{"compound": "Sr₂MnS₃", "space_group": "No. 62", "system": "600 K", "method": "r2SCAN", "cubic anharmonic force as a percentage of the harmonic force at classical thermal displacements": 28, "percentage of the inverse lifetime of heat-carrying phonons due to four-phonon collisions": 13, "percentage contribution of tunneling to thermal conductivity": 21}
{"compound": "Ga5As3S3", "space_group": "Pmm2", "system": "at 300 K", "method": "r2SCAN", "cubic anharmonic force as a percentage of the harmonic force at classical thermal displacements": 17, "percentage of the inverse lifetime of heat-carrying phonons due to four-phonon collisions": 10, "percentage contribution of tunneling to thermal conductivity": 1}
{"compound": "Ca2CuO2F2", "space_group": "I4/mmm", "system": "at 300 K", "method": "r2SCAN", "cubic anharmonic force as a percentage of the harmonic force at classical thermal displacements": 18, "percentage of the inverse lifetime of heat-carrying phonons due to four-phonon collisions": 12, "percentage contribution of tunneling to thermal conductivity": 8}
{"compound": "SrAuScS₃", "space_group": "No. 11", "system": "300 K", "method": "r2SCAN", "cubic anharmonic force as a percentage of the harmonic force at classical thermal displacements": 20, "percentage of the inverse lifetime of heat-carrying phonons due to four-phonon collisions": 13, "percentage contribution of tunneling to thermal conductivity": 9}
{"compound": "SrAlGeH", "space_group": "No. 156", "system": "600 K", "method": "r2SCAN", "cubic anharmonic force as a percentage of the harmonic force at classical thermal displacements": 27, "percentage contribution of tunneling to thermal conductivity": 2}
{"compound": "lithium chromium pyrophosphate", "space_group": "No. 4", "system": "300 K", "method": "r2SCAN+U", "cubic anharmonic force as a percentage of the harmonic force at classical thermal displacements": 13, "percentage of the inverse lifetime of heat-carrying phonons due to four-phonon collisions": 13, "percentage contribution of tunneling to thermal conductivity": 6}
{"compound": "YHSe", "space_group": "No. 187", "system": "600 K", "method": "r2SCAN", "cubic anharmonic force as a percentage of the harmonic force at classical thermal displacements": 20, "percentage of the inverse lifetime of heat-carrying phonons due to four-phonon collisions": 23, "percentage contribution of tunneling to thermal conductivity": 1}
{"compound": "ZnBeSe2", "space_group": "Pna21", "system": "at 300 K", "method": "r2SCAN", "cubic anharmonic force as a percentage of the harmonic force at classical thermal displacements": 18, "percentage of the inverse lifetime of heat-carrying phonons due to four-phonon collisions": 8, "percentage contribution of tunneling to thermal conductivity": 1}